According to r²SCAN+rVV10, monoclinic URb2Br6 (C2/m, #12) has a calculated VBM–CBM gap of 1.02 eV. According to r²SCAN+rVV10, trigonal Ca2H3I (P-3m1, #164) has a calculated VBM–CBM gap of 1.93 eV. According to PBEsol, WZ aluminum arsenide has a calculated VBM–CBM gap of 1.60 eV. In the lab, AlAs (F-43m) shows a band gap of 2.15 eV (300 K). According to HSE06+D3, orthorhombic AuNaCO3 (Cmmm, #65) has a calculated VBM–CBM gap of 1.46 eV.